First-principles data

Formula & Symmetry & System & Method & Result \\
\hline
alpha-Mg3As2 & - & H in an interstitial position (H_i) & r2SCAN with HSE06 band edges & transition level above valence band (+1/-1) 1.10 eV; transition level below conduction band (+1/-1) 0.95 eV \\
TaIrSi & Pnma, orthorhombic & - & DFT-r2SCAN & states at the Fermi level 0.17 per eV per atom \\
In2GaAlSb4 & P-4m2, tetragonal & - & DFT-HSE06 & theoretical band gap 0.76 eV \\
Ba2LaSbO6 & R-3 & - & DFT-r2SCAN & strongest infrared line 577 cm-1; strongest infrared line's intensity 2145 km/mol; total infrared intensity 8544 km/mol; highest polar longitudinal frequency 680 cm-1 \\
antiferroelectric NH4H2PO4 & - & - & r2SCAN+rVV10 & mean Bader basin volume (N) 17.1 Å³; mean Bader basin volume (H) 2.1 Å³; mean Bader basin volume (P) 2.9 Å³; mean Bader basin volume (O) 18.5 Å³ \\
Zn2(OH)3Cl & Pnma, orthorhombic & - & DFT-r2SCAN & energy above hull 0.0 meV/atom; cohesive energy 3.52 eV/atom; density 3.66 g/cm³ \\
Fe2CoGaN & P4/mmm, tetragonal & - & DFT-r2SCAN & quadrupole coupling size (N) 0.479 MHz; highest NQR line (N) 0.359 MHz \\
Y3Ir2In3 & P-62m, hexagonal & - & DFT-r2SCAN & interband ε2 (0.5 eV) 112; interband ε2 (0.75 eV) 78; interband ε2 (1 eV) 42; interband ε2 (1.25 eV) 33; interband ε2 (1.5 eV) 20; interband ε2 (2 eV) 16 \\